Simulation summary

With r2SCAN+U, we obtain for Mg3ZnV8O16 (C2, No. 5) (600 K) an a-axis lattice thermal conductivity of 11 W/mK, a κ_lat (b axis) of 11 W/mK and a c-axis phonon thermal conductivity kph of 11 W/mK.

With DFT (r2SCAN), we obtain for tetragonal magnesium orthotitanate (600 K) an a-axis lattice thermal conductivity of 6.1 W/mK, a κ_lat (b axis) of 6.1 W/mK and a c-axis phonon thermal conductivity kph of 6.2 W/mK.